With r2SCAN + spin-orbit coupling, we obtain for n-type conduction in Sr2InTaO6 (C2/m, No. 12) a thermopower S with 1e+18 carriers/cm³ at 600 K of -548 μV K⁻¹, a thermopower S with 1e+19 carriers/cm³ at 600 K of -352 μV K⁻¹, a thermopower S with 1e+20 carriers/cm³ at 600 K of -176 μV K⁻¹ and a thermopower S with 1e+21 carriers/cm³ at 600 K of -94 μV K⁻¹. Calculations on n-type conduction in Sn5TeS4 (C2/m, No. 12) with r2SCAN + spin-orbit coupling (remark: The undoped crystal's own electrons and holes change the coefficient by 10 μV/K or more up to 10¹⁹ per cm³ at 300 K, up to 10²⁰ at 600 K and up to 10²⁰ at 900 K, and the second set's often at heavier doping and lower temperature too. Those values, of which some even have their sign reversed, hang on the gap, and on giving electrons and holes the same relaxation time. r2SCAN can close a real gap. HSE06 gives these bands no gap) yield a thermopower S with 1e+18 carriers/cm³ at 600 K of -11 μV K⁻¹, a thermopower S with 1e+19 carriers/cm³ at 600 K of -75 μV K⁻¹, a thermopower S with 1e+20 carriers/cm³ at 600 K of -146 μV K⁻¹ and a thermopower S with 1e+21 carriers/cm³ at 600 K of -61 μV K⁻¹. Calculations on electrons in Ba2YInTe5 (Cmc21) with HSE06 + spin-orbit coupling yield a thermopower S with 1e+18 carriers/cm³ at 600 K of -466 μV K⁻¹, a thermopower S with 1e+19 carriers/cm³ at 600 K of -274 μV K⁻¹ and a thermopower S with 1e+20 carriers/cm³ at 600 K of -111 μV K⁻¹. With r2SCAN + spin-orbit coupling, we obtain for n-type conduction in CsCu2ICl2 (P2_1/m, No. 11) a thermopower S with 1e+18 carriers/cm³ at 600 K of -475 μV K⁻¹, a thermopower S with 1e+19 carriers/cm³ at 600 K of -281 μV K⁻¹ and a thermopower S with 1e+20 carriers/cm³ at 600 K of -112 μV K⁻¹. Calculations on n-type conduction in BiAlBr6 (P-1, No. 2) with r2SCAN + spin-orbit coupling yield a thermopower S with 1e+18 carriers/cm³ at 600 K of -666 μV K⁻¹, a thermopower S with 1e+19 carriers/cm³ at 600 K of -467 μV K⁻¹, a thermopower S with 1e+20 carriers/cm³ at 600 K of -269 μV K⁻¹ and a thermopower S with 1e+21 carriers/cm³ at 600 K of -62 μV K⁻¹. Calculations on n-type conduction in BaMg2Ge2 (I4/mmm, No. 139) with HSE06 + spin-orbit coupling yield a thermopower S with 1e+18 carriers/cm³ at 600 K of -4 μV K⁻¹, a thermopower S with 1e+19 carriers/cm³ at 600 K of -4 μV K⁻¹, a thermopower S with 1e+20 carriers/cm³ at 600 K of -9 μV K⁻¹ and a thermopower S with 1e+21 carriers/cm³ at 600 K of -53 μV K⁻¹. Calculations on positive charge carriers (holes) in paratellurite (TeO2) with HSE06 + spin-orbit coupling yield a thermopower S with 1e+18 carriers/cm³ at 600 K of 788 μV K⁻¹, a thermopower S with 1e+19 carriers/cm³ at 600 K of 589 μV K⁻¹, a thermopower S with 1e+20 carriers/cm³ at 600 K of 391 μV K⁻¹ and a thermopower S with 1e+21 carriers/cm³ at 600 K of 196 μV K⁻¹. Calculations on positive charge carriers (holes) in In3AsTe3 (Cm, No. 8) with HSE06 + spin-orbit coupling yield a thermopower S with 1e+18 carriers/cm³ at 600 K of 312 μV K⁻¹, a thermopower S with 1e+19 carriers/cm³ at 600 K of 359 μV K⁻¹, a thermopower S with 1e+20 carriers/cm³ at 600 K of 186 μV K⁻¹ and a thermopower S with 1e+21 carriers/cm³ at 600 K of 45 μV K⁻¹. With r2SCAN + spin-orbit coupling, we obtain for positive charge carriers (holes) in half-Heusler TiPdSn (remark: The undoped crystal's own electrons and holes change the coefficient by 10 μV/K or more up to 10¹⁹ per cm³ at 600 K and up to 10²⁰ at 900 K, and the second set's often at heavier doping and lower temperature too. Those values, of which some even have their sign reversed, hang on the gap, and on giving electrons and holes the same relaxation time. HSE06 gives these bands a gap of 0.71 eV) a thermopower S with 1e+18 carriers/cm³ at 600 K of 79 μV K⁻¹, a thermopower S with 1e+19 carriers/cm³ at 600 K of 476 μV K⁻¹, a thermopower S with 1e+20 carriers/cm³ at 600 K of 339 μV K⁻¹ and a thermopower S with 1e+21 carriers/cm³ at 600 K of 159 μV K⁻¹. With HSE06 + spin-orbit coupling, we obtain for holes in ZrPtSi (Pnma) a thermopower S with 1e+18 carriers/cm³ at 600 K of -18 μV K⁻¹, a thermopower S with 1e+19 carriers/cm³ at 600 K of -17 μV K⁻¹, a thermopower S with 1e+20 carriers/cm³ at 600 K of -1 μV K⁻¹ and a thermopower S with 1e+21 carriers/cm³ at 600 K of 66 μV K⁻¹. Calculations on positive charge carriers (holes) in Sb2S3 (P-1, No. 2) with HSE06 + spin-orbit coupling yield a thermopower S with 1e+18 carriers/cm³ at 600 K of 650 μV K⁻¹, a thermopower S with 1e+19 carriers/cm³ at 600 K of 452 μV K⁻¹, a thermopower S with 1e+20 carriers/cm³ at 600 K of 257 μV K⁻¹ and a thermopower S with 1e+21 carriers/cm³ at 600 K of 96 μV K⁻¹. With r2SCAN + spin-orbit coupling, we obtain for electrons in Ba3MgGe2 (Ibam) (remark: The undoped crystal's own electrons and holes change the coefficient by 10 μV/K or more up to 10¹⁹ per cm³ at 600 K and up to 10²⁰ at 900 K, and the second set's often at heavier doping and lower temperature too. Those values hang on the gap, and on giving electrons and holes the same relaxation time. r2SCAN usually makes a gap too narrow. HSE06 gives these bands a gap of 0.46 eV) a thermopower S with 1e+18 carriers/cm³ at 600 K of -146 μV K⁻¹, a thermopower S with 1e+19 carriers/cm³ at 600 K of -242 μV K⁻¹, a thermopower S with 1e+20 carriers/cm³ at 600 K of -139 μV K⁻¹ and a thermopower S with 1e+21 carriers/cm³ at 600 K of -92 μV K⁻¹. With r2SCAN + spin-orbit coupling, we obtain for n-type conduction in Tm2O2(CN2) (P-3m1, No. 164) a thermopower S with 1e+18 carriers/cm³ at 600 K of -544 μV K⁻¹, a thermopower S with 1e+19 carriers/cm³ at 600 K of -348 μV K⁻¹, a thermopower S with 1e+20 carriers/cm³ at 600 K of -167 μV K⁻¹ and a thermopower S with 1e+21 carriers/cm³ at 600 K of -66 μV K⁻¹. Calculations on n-type conduction in AgGaSiO4 (I-4, No. 82) with HSE06 + spin-orbit coupling yield a thermopower S with 1e+18 carriers/cm³ at 600 K of -469 μV K⁻¹, a thermopower S with 1e+19 carriers/cm³ at 600 K of -274 μV K⁻¹ and a thermopower S with 1e+20 carriers/cm³ at 600 K of -107 μV K⁻¹. With r2SCAN + spin-orbit coupling, we obtain for holes in LiMg2RuH7 (P63/mmc) (remark: The holes are so heavy that they may hop rather than move in bands, which the calculation assumes) a thermopower S with 1e+18 carriers/cm³ at 600 K of 843 μV K⁻¹, a thermopower S with 1e+19 carriers/cm³ at 600 K of 644 μV K⁻¹, a thermopower S with 1e+20 carriers/cm³ at 600 K of 446 μV K⁻¹ and a thermopower S with 1e+21 carriers/cm³ at 600 K of 250 μV K⁻¹. With HSE06 + spin-orbit coupling, we obtain for n-type conduction in RbPO3 (P2_1/c, No. 14) a thermopower S with 1e+18 carriers/cm³ at 600 K of -489 μV K⁻¹, a thermopower S with 1e+19 carriers/cm³ at 600 K of -294 μV K⁻¹ and a thermopower S with 1e+20 carriers/cm³ at 600 K of -121 μV K⁻¹.